{"compound": "ScSb3Te6", "space_group": "R-3m", "system": "N on Te's site, site 9e at 0.5 0 0, in the growth that favours it most", "method": "r2SCAN+rVV10 with HSE06 band edges", "formation energy with Fermi level at valence band top (charge +1) [eV]": 3.67, "formation energy with Fermi level at valence band top (charge 0) [eV]": 3.21, "formation energy with Fermi level at valence band top (charge -1) [eV]": 3.21}